According to r2SCAN, amorphous iron-silicon-phosphorus (63 at.% Fe, 19 at.% Si and 18 at.% P) (remark: a learned potential made the glass) has a dens. of 6.537 g/cm³, an average coordination number of 11.46, an average bond distance of 2.523 Å and an energy of formation of -0.134 eV per atom. According to r²SCAN+U, NdMnO4 [No. 141] has a crystallographic density Dx of 5.10 g/cm³ and an energy relative to the most stable decomposition products of 59 meV/atom. According to SCAN, SrLaTiO4 [No. 107] has a crystallographic density Dx of 5.88 g/cm³ and a density of states at the Fermi level of 0.24 per eV per atom. At the r2SCAN level, Sc2Mg3Co3 [No. 166] shows a crystallographic density Dx of 4.02 g/cm³, an energy relative to the most stable decomposition products of 34 meV/atom, an E_coh of 3.56 eV per atom and a density of states at the Fermi level of 0.67 per eV per atom. At the r2SCAN level, Ra3ZnO4 [R-3c] shows a crystallographic density Dx of 8.24 g/cm³, an energy relative to the most stable decomposition products of 15 meV/atom and an E_coh of 4.50 eV per atom. At the r²SCAN+rVV10 level, GeSe [No. 194] shows a crystallographic density Dx of 5.610 g/cm³, a ⟨dNN⟩ of 2.826 Å, a length of lattice vector a of 3.869 Å, a unit-cell parameter c of 6.922 Å and a shortest Ge–X distance (X any atom) of 2.826 Å. Experiment gives GeSe (orthorhombic, Pnma) a density of 5.6 g/cm³ (298 K). At the r2SCAN level, amorphous Co47Fe34B19 (remark: a learned potential made the glass) shows a dens. of 7.934 g/cm³, an average coordination number of 12.315, an average bond distance of 2.441 Å and an energy of formation of 0.005 eV per atom. At the vdW-DF-cx level, NbTe5 [No. 63] shows a crystallographic density Dx of 6.75 g/cm³, an energy relative to the most stable decomposition products of 65 meV/atom and a density of states at the Fermi level of 0.55 per eV per atom. According to r2SCAN, SrPtGe3 [No. 107] has a crystallographic density Dx of 8.07 g/cm³, an energy relative to the most stable decomposition products of -25 meV/atom, an E_coh of 4.48 eV per atom and a density of states at the Fermi level of 0.30 per eV per atom. According to r2SCAN, Pt12Si5 [P4/n] has a crystallographic density Dx of 16.35 g/cm³, an energy relative to the most stable decomposition products of 92 meV/atom, an E_coh of 5.99 eV per atom and a density of states at the Fermi level of 0.31 per eV per atom. Measurements on it find a density of 16.83 g/cm³ (α, high-temperature, Pt12Si5 type). According to r2SCAN, Mn11Ge8 [No. 62] has a crystallographic density Dx of 7.35 g/cm³, an energy relative to the most stable decomposition products of 27 meV/atom, an E_coh of 3.66 eV per atom and a density of states at the Fermi level of 0.45 per eV per atom. When it is measured, the density is 7.38 g/cm³ (orthorhombic). According to r²SCAN+U, Fe12O13 [P-1] has a crystallographic density Dx of 5.63 g/cm³ and an energy relative to the most stable decomposition products of 40 meV/atom. At the r²SCAN+U level, Y2V2O7 [No. 227] shows a crystallographic density Dx of 5.20 g/cm³ and an energy relative to the most stable decomposition products of 40 meV/atom. At the r2SCAN level, Bi2Re2O9 [No. 139] shows a crystallographic density Dx of 9.14 g/cm³, an energy relative to the most stable decomposition products of 1 meV/atom, an E_coh of 5.09 eV per atom and a density of states at the Fermi level of 0.16 per eV per atom. At the r2SCAN level, Li2AgF6 [No. 136] shows a crystallographic density Dx of 3.89 g/cm³, an energy relative to the most stable decomposition products of -3 meV/atom and an E_coh of 3.23 eV per atom. According to r²SCAN+rVV10, Hg3CdSn4(BO3)8 [R-3] has a crystallographic density Dx of 6.36 g/cm³, an energy relative to the most stable decomposition products of 1 meV/atom and an E_coh of 5.45 eV per atom. At the r2SCAN level, BaAg4O3 [No. 72] shows a crystallographic density Dx of 7.04 g/cm³, an energy relative to the most stable decomposition products of 31 meV/atom and an E_coh of 3.60 eV per atom. At the r2SCAN level, Be4GeSiSe4 [No. 160] shows a crystallographic density Dx of 4.13 g/cm³, an energy relative to the most stable decomposition products of 94 meV/atom and an E_coh of 4.04 eV per atom. According to r2SCAN, In2RuO5 [No. 165] has a crystallographic density Dx of 7.36 g/cm³, an energy relative to the most stable decomposition products of 109 meV/atom, an E_coh of 4.66 eV per atom and a density of states at the Fermi level of 0.08 per eV per atom. At the r2SCAN level, SrIrO3 [R-3c] shows a crystallographic density Dx of 8.87 g/cm³. According to r²SCAN+rVV10, SbAsS3 [Pnma] has a crystallographic density Dx of 4.17 g/cm³, an energy relative to the most stable decomposition products of 34 meV/atom and an E_coh of 3.23 eV per atom. Experiment gives SbAsS3 (getchellite, P21/c) a density of 3.92 g/cm³ (measured specific gravity). According to r²SCAN+rVV10, CuAu3Ga2Al2Te8 [No. 81] has a crystallographic density Dx of 6.71 g/cm³ and an E_coh of 3.36 eV per atom. According to r2SCAN, GdY3RuI5 [No. 134] has a crystallographic density Dx of 5.49 g/cm³, an energy relative to the most stable decomposition products of 5 meV/atom and an E_coh of 4.17 eV per atom. At the r2SCAN level, Zn2TiMoN4 [R-3m] shows a crystallographic density Dx of 6.52 g/cm³, an E_coh of 4.72 eV per atom and a density of states at the Fermi level of 0.302 per eV per atom. At the r2SCAN level, VW3 [No. 71] shows a crystallographic density Dx of 16.43 g/cm³, a ⟨dNN⟩ of 2.697 Å, a length of lattice vector a of 3.127 Å, a b-axis lattice constant of 4.420 Å, a unit-cell parameter c of 8.810 Å and a mean distance d_avg of the 8 nearest atoms from the V site of 2.700 Å. At the r²SCAN+rVV10 level, GaAs [No. 157] shows a crystallographic density Dx of 5.20 g/cm³, an energy relative to the most stable decomposition products of 61 meV/atom and an E_coh of 3.43 eV per atom. Experimentally, GaAs (F-43m) has a cohesive energy of 3.17 eV per atom (enthalpy of atomisation). Experimentally, GaAs (zincblende, F-43m) has a density of 5.316 g/cm³ (300 K). At the r2SCAN level, FeCoNi2Ge2 [P-3m1] shows a crystallographic density Dx of 8.80 g/cm³, an energy relative to the most stable decomposition products of 111 meV/atom, an E_coh of 4.55 eV per atom and a density of states at the Fermi level of 0.45 per eV per atom. At the PBEsol level, FeNi4Cd3 [P4/mmm] shows a crystallographic density Dx of 9.526 g/cm³, a ⟨dNN⟩ of 2.580 Å, a length of lattice vector a of 2.882 Å and a mean distance d_avg of the 12 nearest atoms from the Cd site of 2.758 Å. At the r2SCAN level, SrGeSe2 [No. 26] shows a crystallographic density Dx of 5.01 g/cm³, an energy relative to the most stable decomposition products of 50 meV/atom and an E_coh of 3.96 eV per atom. According to r²SCAN+rVV10, K3Mn5Al2TiO16 [No. 1] has a crystallographic density Dx of 3.47 g/cm³, an energy relative to the most stable decomposition products of 36 meV/atom and an E_coh of 5.37 eV per atom. At the r2SCAN level, HfPd5 [No. 65] shows a crystallographic density Dx of 12.65 g/cm³, an energy relative to the most stable decomposition products of -16 meV/atom, an E_coh of 5.13 eV per atom and a density of states at the Fermi level of 0.29 per eV per atom. According to r2SCAN, Pd13B2 [No. 2] has a crystallographic density Dx of 11.01 g/cm³, an energy relative to the most stable decomposition products of 17 meV/atom, an E_coh of 4.54 eV per atom and a density of states at the Fermi level of 0.72 per eV per atom.